[r2SCANh] tetragonal ordered AlAs0.5Sb0.5 in No. 115, +2.4% biaxial strain parallel to (001): theoretical band gap = 1.4 eV
[HSE06] Cs2TlV3F12 in P-1: theoretical band gap = 3.2 eV